* Sn₂Si₅ (C2/m, #12): PET-MAD-S 1.6 (machine-learned potential) conventional cell volume 669.7 Å³, number of formula units Z 4
* HfNbTi₂O₈ (Cmm2, #35): MACE-MPA-0 (machine-learned potential) conventional cell volume 281.5 Å³, number of atoms in the cell 24